We ran BEEF-vdW on CdI2-type SiS2 and found that its volume of the conventional unit cell is 58.85 Å³ and its number of formula units Z is 1.
When CaLi2 intermetallic (I4/mmm) is calculated with DFT-LDA, the volume of the conventional unit cell is 152.8 Å³, the number of atoms in the cell is 6 and the volume per atom is 25.47 Å³.